Mg3Pt4Al (P4/mmm); r2SCAN; shortest Pt–Al bond length 2.61 Å; shortest Mg–Pt bond length 2.73 Å
Ga<sub>2</sub>Ho (P6/mmm); r2SCAN; nearest-neighbour Ga–Ga distance 2.40 Å; shortest Ho–Ga bond length 3.15 Å
Ni<sub>4</sub>SrGe<sub>6</sub> (I-42m); r2SCAN; shortest Ni–Ge bond length 2.29 Å; shortest Sr–Ge bond length 3.18 Å
GaRh<sub>4</sub>Ca<sub>2</sub>As<sub>3</sub> (P-4m2); r2SCAN; shortest Rh–As bond length 2.39 Å; shortest Rh–Ga bond length 2.48 Å; shortest Ca–Rh bond length 3.16 Å